Computed values

Bi₂IrZr₃Hf₃ (space group #189); r2SCAN; number of electrons in occupied 5d states per Hf atom 3.0; DOS-weighted average of E − E_F over occupied Hf 5d states -2.05 eV; number of electrons in occupied 4d states per Zr atom 3.2; DOS-weighted average of E − E_F over occupied Zr 4d states -1.73 eV; number of electrons in occupied 5d states per Ir atom 7.8; DOS-weighted average of E − E_F over occupied Ir 5d states -3.50 eV
Zr2Ru5Si3 (space group Cmc21); r2SCAN; number of electrons in occupied 4d states per Zr atom 3.0; DOS-weighted average of E − E_F over occupied Zr 4d states -2.55 eV; number of electrons in occupied 4d states per Ru atom 7.4; DOS-weighted average of E − E_F over occupied Ru 4d states -2.59 eV; number of electrons in occupied 3p states per Si atom 2.7; DOS-weighted average of E − E_F over occupied Si 3p states -3.95 eV
Al₃W₂Hf₄C₃ (space group #15); r2SCAN; number of electrons in occupied 2p states per C atom 3.2; DOS-weighted average of E − E_F over occupied C 2p states -4.65 eV
SrPd2In3 (space group C2/m); r2SCAN; number of electrons in occupied 4d states per Pd atom 9.4; DOS-weighted average of E − E_F over occupied Pd 4d states -3.04 eV; number of electrons in occupied 5s states per In atom 1.2; DOS-weighted average of E − E_F over occupied In 5s states -5.64 eV; number of electrons in occupied 5p states per In atom 2.2; DOS-weighted average of E − E_F over occupied In 5p states -2.77 eV
V6RhSi (space group Pm-3); r2SCAN; number of electrons in occupied 3d states per V atom 4.0; DOS-weighted average of E − E_F over occupied V 3d states -1.83 eV; number of electrons in occupied 4d states per Rh atom 8.1; DOS-weighted average of E − E_F over occupied Rh 4d states -3.86 eV; number of electrons in occupied 3p states per Si atom 3.2; DOS-weighted average of E − E_F over occupied Si 3p states -3.96 eV
AuLi₄NaO₄ (space group #12); r2SCAN; number of electrons in occupied 5d states per Au atom 8.8; centre of gravity of the occupied Au 5d states with respect to the top of the valence band -4.03 eV; number of electrons in occupied 2p states per O atom 5.3; centre of gravity of the occupied O 2p states with respect to the top of the valence band -2.09 eV
γ2-Al₈Mn₅ (space group #160); r2SCAN; number of electrons in occupied 3d states per Mn atom 5.8; DOS-weighted average of E − E_F over occupied Mn 3d states -2.56 eV; number of electrons in occupied 3p states per Al atom 2.3; DOS-weighted average of E − E_F over occupied Al 3p states -4.09 eV
NiCu₂F₈ (space group #14); r2SCAN+U; number of electrons in occupied 3d states per Cu atom 8.9; centre of gravity of the occupied Cu 3d states with respect to the top of the valence band -3.62 eV; number of electrons in occupied 3d states per Ni atom 8.1; centre of gravity of the occupied Ni 3d states with respect to the top of the valence band -1.61 eV; number of electrons in occupied 2p states per F atom 5.6; centre of gravity of the occupied F 2p states with respect to the top of the valence band -2.51 eV
AlCoCe (space group #12); r2SCAN; number of electrons in occupied 5d states per Ce atom 2.7; DOS-weighted average of E − E_F over occupied Ce 5d states -2.79 eV; number of electrons in occupied 4f states per Ce atom 1.1; DOS-weighted average of E − E_F over occupied Ce 4f states -1.60 eV; number of electrons in occupied 3d states per Co atom 7.9; DOS-weighted average of E − E_F over occupied Co 3d states -2.54 eV
CoMg₂Tl₃F₉ (space group #164); r2SCAN+U; number of electrons in occupied 6s states per Tl atom 1.9; centre of gravity of the occupied Tl 6s states with respect to the top of the valence band -1.99 eV; number of electrons in occupied 6p states per Tl atom 0.5; centre of gravity of the occupied Tl 6p states with respect to the top of the valence band -3.72 eV; number of electrons in occupied 3d states per Co atom 7.1; centre of gravity of the occupied Co 3d states with respect to the top of the valence band -2.24 eV
Pd₈Sb₂P (space group #12); r2SCAN; number of electrons in occupied 4d states per Pd atom 9.3; DOS-weighted average of E − E_F over occupied Pd 4d states -3.19 eV; number of electrons in occupied 5s states per Sb atom 1.5; DOS-weighted average of E − E_F over occupied Sb 5s states -10.47 eV; number of electrons in occupied 5p states per Sb atom 3.3; DOS-weighted average of E − E_F over occupied Sb 5p states -4.61 eV
zinc ultraphosphate (ZnP₄O₁₁) (space group #2); r2SCAN; number of electrons in occupied 3d states per Zn atom 10; centre of gravity of the occupied Zn 3d states with respect to the top of the valence band -3.13 eV; number of electrons in occupied 3p states per P atom 1.1; centre of gravity of the occupied P 3p states with respect to the top of the valence band -6.23 eV; number of electrons in occupied 2p states per O atom 4.9; centre of gravity of the occupied O 2p states with respect to the top of the valence band -3.40 eV